Calculated properties

According to rMS-RPBEl, HfPdAgCd (No. 216) has a cell volume of 286.6 Å³, a number of formula units Z of 4 and a volume per atom of 17.91 Å³. At the r2SCAN+rVV10 level, RbBaSb (F-43m) shows a cell volume of 580.8 Å³ and a number of formula units Z of 4. At the DFT (LDA) level, NaLiSeO<sub>4</sub> (No. 82) (remark: doubtful: it relaxed to a cell whose proportions differ from the given one's by over 8%) shows a cell volume of 196.4 Å³ and a number of formula units Z of 2. At the PET-OMat-S (machine-learned potential) level, TiCo<sub>6</sub>Si<sub>3</sub>Ge<sub>3</sub> (No. 156) shows a cell volume (Z = 1) of 160.7 Å³.